aluminum titanium nitride (Al2Ti5N3) (R-3m) by r²SCAN => crystallographic density D_x 4.51 g/cm^3, formation energy ΔE_cp relative to the most competing phases 9 meV/atom, E_coh 5.92 eV atom⁻¹, Fermi-level density of states 0.53 per eV per atom
Sr4RhSb (C2/c) by r²SCAN => crystallographic density D_x 4.38 g/cm^3
intermetallic MoTc2Ga (P42/mmc) by r²SCAN => crystallographic density D_x 10.40 g/cm^3, formation energy ΔE_cp relative to the most competing phases 50 meV/atom, E_coh 5.38 eV atom⁻¹, Fermi-level density of states 0.60 per eV per atom
InAl4PSb4 (R3m) by r²SCAN => crystallographic density D_x 4.291 g/cm^3, avg. NN distance r_NN 2.601 Å, unit-cell parameter a 4.322 Å, unit-cell parameter c 53.15 Å, mean bond length between the In site and its 4 nearest neighbours 2.762 Å
Ta0.54Mg0.37Hf0.09O1.9 glass by r²SCAN+rVV10 (remark: a learned potential made the glass) => mass density ρ_m 7.00 g/cm^3
zirconium vanadium carbide (Zr2V2C3) (C2/m) by r²SCAN => crystallographic density D_x 6.12 g/cm^3, formation energy ΔE_cp relative to the most competing phases 4 meV/atom, E_coh 7.04 eV atom⁻¹, Fermi-level density of states 0.40 per eV per atom
Zr3SeS5 (Cm) by r²SCAN+rVV10 => crystallographic density D_x 4.17 g/cm^3, E_coh 5.65 eV atom⁻¹
Zr2(CN2)N2 (P21/c) by r²SCAN => crystallographic density D_x 5.06 g/cm^3, formation energy ΔE_cp relative to the most competing phases 91 meV/atom, E_coh 6.64 eV atom⁻¹
Ta2Mo (I4/mmm) by r²SCAN+rVV10 => crystallographic density D_x 14.94 g/cm^3, formation energy ΔE_cp relative to the most competing phases -2 meV/atom, E_coh 7.72 eV atom⁻¹, Fermi-level density of states 0.91 per eV per atom
glassy (In2O3)0.37(SnO2)0.438(SiO2)0.192 by r²SCAN+rVV10 (remark: a learned potential made the glass) => dens. 6.138 g/cm^3, Young's modulus E 104.759 GPa, mean coordination of the cations 5.518, mean nearest-neighbour bond distance 2.073 Å, ΔE_f -1.950 eV atom⁻¹
intermetallic Tc7Ni (P-3m1) by r²SCAN => crystallographic density D_x 11.23 g/cm^3, formation energy ΔE_cp relative to the most competing phases 39 meV/atom, Fermi-level density of states 0.78 per eV per atom
Zr2B2C (R-3m) by r²SCAN => crystallographic density D_x 6.28 g/cm^3, formation energy ΔE_cp relative to the most competing phases 35 meV/atom, E_coh 7.28 eV atom⁻¹, Fermi-level density of states 0.09 per eV per atom
intermetallic Pd3InSn2 (P6/mmm) by GGA-PBEsol => crystallographic density D_x 9.275 g/cm^3, avg. NN distance r_NN 2.748 Å, unit-cell parameter a 5.609 Å, unit-cell parameter c 4.413 Å, mean bond length between the Pd site and its 10 nearest neighbours 2.777 Å
strontium titanium vanadium nitride (Sr2TiVN4) (P4mm) by r²SCAN => crystallographic density D_x 4.83 g/cm^3, formation energy ΔE_cp relative to the most competing phases 74 meV/atom, E_coh 5.44 eV atom⁻¹
Sr2NiCu3Sb4 (P-4m2) by r²SCAN => crystallographic density D_x 6.88 g/cm^3
calcium nickel silicide (Ca6Ni16Si7) (Fm-3m) by r²SCAN => crystallographic density D_x 5.74 g/cm^3, formation energy ΔE_cp relative to the most competing phases 63 meV/atom, E_coh 4.58 eV atom⁻¹, Fermi-level density of states 0.67 per eV per atom
Hf0.57Zr0.19Sc0.16Ti0.08O1.92 glass by r²SCAN+rVV10 (remark: a learned potential made the glass) => dens. 7.521 g/cm^3, Young's modulus E 144.272 GPa, mean coordination of the cations 6.377, mean nearest-neighbour bond distance 2.104 Å, ΔE_f -3.692 eV atom⁻¹
palladium iridium telluride (Pd3IrTe4) (P-3m1) by r²SCAN => crystallographic density D_x 9.87 g/cm^3, formation energy ΔE_cp relative to the most competing phases 111 meV/atom, E_coh 3.83 eV atom⁻¹, Fermi-level density of states 0.48 per eV per atom
C36 Laves phase TiCo2 by r²SCAN => crystallographic density D_x 7.37 g/cm^3
intermetallic BaMg3Ag2 (P6/mmm) by r²SCAN => crystallographic density D_x 4.630 g/cm^3, avg. NN distance r_NN 3.033 Å, unit-cell parameter a 6.156 Å, unit-cell parameter c 4.655 Å, average distance between Ba and its 18 nearest neighbours 3.757 Å
As0.23Sb0.06Te0.71 glass by a learned potential => dens. 5.693 g/cm^3, number density (ρ_N) 29.778 atoms/nm³, mean coordination number (MCN) 2.667
intermetallic ZrAuGa (F-43m) by r²SCAN => crystallographic density D_x 9.67 g/cm^3, E_coh 4.63 eV atom⁻¹
elpasolite Rb2NaGaF6 by r²SCAN => crystallographic density D_x 4.27 g/cm^3, formation energy ΔE_cp relative to the most competing phases -51 meV/atom, E_coh 4.16 eV atom⁻¹
Ba4Bi3SiO12 (R-3) by r²SCAN => crystallographic density D_x 7.75 g/cm^3, formation energy ΔE_cp relative to the most competing phases 125 meV/atom, E_coh 4.87 eV atom⁻¹, Fermi-level density of states 0.17 per eV per atom